DFT results

Q: What does B1WC give for TlAl$_{3}$P$_{4}$ (P3m1, No. 156)?
A: The cell volume V is 173.2 Å³ and the number of formula units Z is 1.